Computed values

* rhombohedral BiCd2PaO6 (R3, #146): r²SCAN shifted to the HSE06 gap refractive index for 589 nm light polarised normal to the c axis 2.24, refractive index nc at 589 nm 2.22
* monoclinic CaGe3S4 (Pm, #6): r²SCAN+rVV10 shifted to the HSE06 gap refractive index at 589 nm for light polarized at 19° to a 3.51, n (λ = 589 nm, E at 21° to c) 3.84, refractive index for 589 nm light polarised parallel to the b-axis 4.54
* CsTaMoO6 (Imma): r²SCAN shifted to the HSE06 gap refractive index n along [100] at λ = 589 nm 2.43, refractive index for 589 nm light polarised parallel to the b-axis 2.37, refractive index nc at 589 nm 2.41
* triclinic AlTiW2O8 (P-1, #2): r²SCAN+U shifted to the HSE06 gap n (λ = 589 nm, E at 31° to c) 2.25, 589 nm refractive index along an indicatrix axis inclined at 42° to b 2.43, 589 nm refractive index along an indicatrix axis inclined at 50° to b 2.54
* monoclinic C5H8N2O3 (P21, #4): r²SCAN+rVV10 shifted to the HSE06 gap n (λ = 589 nm, E at 42° to c) 1.53, refractive index at 589 nm for light polarized at 42° to a 1.65, refractive index for 589 nm light polarised parallel to the b-axis 1.80
* GaSiAsS (P3m1): r²SCAN+rVV10 shifted to the HSE06 gap refractive index for 589 nm light polarised normal to the c axis 3.12, refractive index nc at 589 nm 3.00
* monoclinic RbInS2 (C2/c, #15): r²SCAN+rVV10 shifted to the HSE06 gap RI (λ = 589 nm, ⊥ ab plane) 2.14, refractive index for 589 nm light polarised parallel to the b-axis 2.15, refractive index n along [100] at λ = 589 nm 2.15
* tetragonal Ag4ICl3 (I-42m, #121): r²SCAN+rVV10 shifted to the HSE06 gap refractive index for 589 nm light polarised normal to the c axis 2.04, refractive index nc at 589 nm 2.05
* rhombohedral Sc6CrO12 (R-3, #148): r²SCAN shifted to the HSE06 gap refractive index for 589 nm light polarised normal to the c axis 3.91, refractive index nc at 589 nm 3.74
* monoclinic CsMn3O6 (C2, #5): r²SCAN+U shifted to the HSE06 gap n (λ = 589 nm, E at 6° to c) 1.88, RI at 589 nm (almost normal to the bc plane) 2.18, refractive index for 589 nm light polarised parallel to the b-axis 2.28
* CaFe2O4 (Pmmn): r²SCAN+U shifted to the HSE06 gap refractive index n along [100] at λ = 589 nm 2.15, refractive index for 589 nm light polarised parallel to the b-axis 2.01, refractive index nc at 589 nm 2.16
* creedite (Ca3Al2(SO4)(OH)2F8·2H2O): r²SCAN shifted to the HSE06 gap refractive index at 589 nm for light polarized at 35° to a 1.49, refractive index for 589 nm light polarised parallel to the b-axis 1.50, n (λ = 589 nm, E at 31° to c) 1.50; vs observed: refractive index = 1.485 (creedite, greatest principal value)
* TlBiMnF6 (P-31c): r²SCAN+U shifted to the HSE06 gap refractive index for 589 nm light polarised normal to the c axis 1.68, refractive index nc at 589 nm 1.64
* monoclinic C9H10ClNO3 (Cc, #9): r²SCAN+rVV10 shifted to the HSE06 gap refractive index for 589 nm light polarised parallel to the b-axis 1.70, refractive index at 589 nm for light polarized at 52° to a 1.77, n (λ = 589 nm, E at 33° to c) 1.84
* triclinic V2Se3 (P1, #1): r²SCAN shifted to the HSE06 gap 589 nm refractive index along an indicatrix axis inclined at 13° to b 2.81, n (λ = 589 nm, E at 10° to c) 2.90, refractive index at 589 nm for light polarized at 41° to a 3.37
* monoclinic KBr2Cl (Cm, #8): r²SCAN+rVV10 shifted to the HSE06 gap n (λ = 589 nm, E at 45° to c) 1.61, refractive index for 589 nm light polarised parallel to the b-axis 1.64, refractive index at 589 nm for light polarized at 37° to a 2.84